DFT results

With HSE06, we obtain for the (11-1) surface of Cu2CdSnTe3S in Cm (ending in half a plane of Cd over S, from the bulk band edges) a surface ionization energy of 5.60 eV.
With r2SCAN + spin-orbit coupling, we obtain for C3H5KO4 in P21/c a r2SCAN gap with the coupling of 5.65 eV.
With r2SCAN, we obtain for the (001) surface of CoMn4O8 in C2/m (ending in half a plane of Mn over 4 O) a moment within spheres of topmost atoms (Mn) of 3.89 μB.
Calculations on Li15N8H9 in No. 7 with r2SCAN yield an energy above hull of 5 meV/atom, a cohesive energy of 3.17 eV/atom and a density of 1.48 g/cm³.
With r2SCAN, we obtain for ScAuZn11 in C2/m a field gradient Vzz (Sc) of -0.51 ×10²¹ V/m², a field gradient's asymmetry (Sc) of 0.71, a quadrupole coupling size (Sc) of 2.71 MHz and a highest NQR line (Sc) of 0.549 MHz.
Calculations on RuCo2Ni2Si10 in R3m (at 3 GPa) with HSE06 yield a calculated band gap of 0.00 eV.
Calculations on T′-Ni3La4O8 with PBEsol+DMFT yield a largest lasting moment of a d shell in the paramagnet of 0.487 μB and a largest instantaneous moment of a d shell of 1.056 μB.
With r2SCAN, we obtain for Ag2Ca3Ge3 in No. 63 a states at the Fermi level per eV per atom of its element (Ca 3d) of 0.28, a states at the Fermi level per eV per atom of its element (Ag 4d) of 0.080, a states at the Fermi level per eV per atom of its element (Ge 4s) of 0.013 and a states at the Fermi level per eV per atom of its element (Ge 4p) of 0.57.